crystal & space group & case & functional & remark & result & experimental value \\
\hline
Mn3Rb2O4 & #15 & - & r2SCAN+U & - & E(VB) − E(VB−1) in the spin channel of the valence-band maximum 0.00 eV & - \\
Co3CrSb4 & #164 & UUD spin structure & WC & - & magnetization M 0.15 μ_B/atom & - \\
CuPb2As3 & Cc & +1.5% biaxial strain in the (010) plane & HSE06 & - & average DOS within approximately ±0.4 eV of the Fermi level 0.131 states/eV per atom; strain energy per atom 3.910 meV per atom; mean in-plane stress (negative in compression) 1.510 GPa & - \\
NbTiSi2As2 & #99 & neutral antisite Nb on the Ti sublattice, 24-site supercell, all Δμ = 0 relative to the elemental phases & PBEsol+SOC & - & ΔEf 0.12 eV & - \\
bixbyite In2O3 & Ia-3 & Zr on In's site next to interstitial O & HSE06 & - & defect magnetic moment μ in the q = +2 state 1 μB; defect magnetic moment μ in the q = +1 state 0 μB; defect magnetic moment μ in the q = -1 state 0 μB & - \\
Bi2CaO4 & #12 & T = 300 K & r2SCAN+rVV10 & - & median phonon group velocity (heat-carrying modes, minimum-κ direction) 1.5 km s⁻¹; median relaxation time of heat-carrying phonons along the lowest-κ direction 22 ps & - \\
ordered Sn0.25Ge0.75O2 & #71 & - & Boltzmann equation in r2SCAN & - & proportion of the phonon thermal conductivity due to interband tunnelling at 300 K in r2SCAN 2.00 %; κL anisotropy (max/min) at 300 K from the r²SCAN phonon BTE 1.88; κ_lat along the lowest-conductivity axis (T = 300 K, BTE, r²SCAN) 15.65 W/mK; mean fractional phonon linewidth ⟨Γ/ω⟩ at T = 300 K from r²SCAN 1.1 %; average lattice thermal conductivity at 300 K from the Boltzmann transport equation with r2SCAN 22.66 W/mK & - \\
RhLaBN & #129 & - & PBEsol & - & average DOS within approximately ±0.2 eV of the Fermi level 0.226 states/eV per atom; G_VRH 73.39 GPa; polycrystalline Young's modulus (Hill) 193.9 GPa; single-crystal elastic constant C11 244.6 GPa; single-crystal elastic constant C12 145.5 GPa; single-crystal elastic constant C13 133.4 GPa & - \\
Ga4BAs3Sb2 & #8 & neutral antisite Sb on the As sublattice (site 1 of 3), supercell of 30 atoms & revM11 & - & calculated width of the largest electronic gap close to EF 4.909 eV; calculated energy gap between occupied and unoccupied states 4.909 eV & - \\
Fr2GeTe3O12 & #166 & - & r2SCAN shifted to the HSE06 gap & - & RI at 589 nm (polarization ⊥ c) 1.97; refractive index at 589 nm for light polarized along c 2.01 & - \\
InFeTeO6 & #102 & - & r2SCAN+U & - & modulus of rigidity 88.2 GPa; Young modulus 230 GPa; Poisson's ratio σ 0.30; D_calc 6.28 g/cm3; bulk modulus B 190 GPa; universal anisotropy factor AU 1.2 & - \\
Cu4ScY2Ge2Si2 & #71 & - & r2SCAN & - & Y 4d orbital occupancy per atom 2.3; occupied Y 4d band center relative to the Fermi level -2.94 eV; Sc 3d orbital occupancy per atom 1.9; occupied Sc 3d band center relative to the Fermi level -1.95 eV; Cu 3d orbital occupancy per atom 9.7; occupied Cu 3d band center relative to the Fermi level -3.53 eV & - \\
Pd3IrGe4 & #6 & - & r2SCAN & - & density of electronic states at εF 0.24 per eV per atom & - \\
monoclinic AlNa3F6 & - & - & HSE06 & - & calculated smallest valence-to-conduction band separation at the same k-point 9.43 eV; calculated energy gap including spin-orbit interaction 9.35 eV & - \\
chalcopyrite GaCuTe2 & - & - & PBEsol & - & calculated E_gap 0.36 eV & band gap = 1.23 eV (chalcopyrite) \\
NiPtV & #187 & - & PBEsol & - & frequency of the lowest Γ-point optical mode (negative values denote imaginary frequencies) 78.54 cm⁻¹ & - \\
AlAu3Na4 & #160 & element: Al & r2SCAN & - & avg. screening shift (Al 2p3/2) -0.30 eV & - \\
Rh5Si3 & #55 & - & r2SCAN & - & Rh 4d orbital occupancy per atom 8.4; occupied Rh 4d band center relative to the Fermi level -3.19 eV; Si 3p orbital occupancy per atom 2.6; occupied Si 3p band center relative to the Fermi level -4.85 eV & - \\
CuPt3La2Si4 & #115 & - & r2SCAN & - & modulus of the copper nuclear quadrupole coupling e²Qq/h 3.66 MHz; highest ν_NQR(Cu) 1.83 MHz & - \\
tetragonal GeO2 & - & vacant O site & HSE06 & shallow levels aren't counted & most positive stable charge state 2 e; lowest stable net charge 0 e & - \\
VNa4O4 & #2 & - & r2SCAN+U & - & cell volume per atom 13.6 Å3/atom & - \\
In7Ag2Ca3 & #166 & - & r2SCAN & - & lightness in the CIE L*a*b* color space 84; a* 1; color parameter b* 2; metric chroma C*ab 2 & - \\
Tb2Ba3O5Cl2 & #139 & p-type carriers & r2SCAN with spin–orbit coupling & - & S at carrier concentration 1e+18 cm⁻³ and T = 300 K 554 uV/K; S at carrier concentration 1e+19 cm⁻³ and T = 300 K 357 uV/K; S at carrier concentration 1e+20 cm⁻³ and T = 300 K 174 uV/K; S at carrier concentration 1e+21 cm⁻³ and T = 300 K 63 uV/K & - \\
KZn(HPO4)(H2PO4)·H2O & #2 & - & r2SCAN & - & 24 component of the elastic stiffness tensor in Voigt notation -0.4 GPa; 25 component of the elastic stiffness tensor in Voigt notation -1.4 GPa; 26 component of the elastic stiffness tensor in Voigt notation -2.3 GPa; 34 component of the elastic stiffness tensor in Voigt notation -6.8 GPa; 35 component of the elastic stiffness tensor in Voigt notation 2.0 GPa; 36 component of the elastic stiffness tensor in Voigt notation -7.6 GPa & - \\